Formula & Space group & Case & Method & Remark & Formation energy with Fermi level in mid gap [eV] \\
\hline
Rb2Li14Pb3O14 & Immm & interstitial H, in the growth that favours it most & r²SCAN with HSE06 band edges & further charges may be stable & 0.43 \\
Ca3In2Si3O12 & Ia-3d & P on Si's site, in the growth that favours it most & r²SCAN with HSE06 band edges & further charges may be stable & -0.24 \\
Mg2ZnSe2S & Cmc21 & Se on S's site, in the growth that favours it most & r²SCAN with HSE06 band edges & Its formation energy is below zero at every Fermi level, so either the crystal takes up this defect in bulk, or a competing phase that would limit it isn't listed & -0.11 \\
hexagonal SrCuAs & #194 & interstitial Sr (Sr$_\text{i}$), at the defect's most favorable μ limit & r²SCAN with HSE06 band edges & further charges may be stable & 5.65 \\